SevenNet-l3i5 (machine-learned potential) predicts that Zr3TiN (Pm-3m, no. 221) has a cell volume of 93.36 Å³, a number of atoms in the cell of 5 and a volume per atom of 18.67 Å³.
DFT (PBEsol) predicts that In6NSb2PAs2 (Cm) has a cell volume (Z = 2) of 648.0 Å³.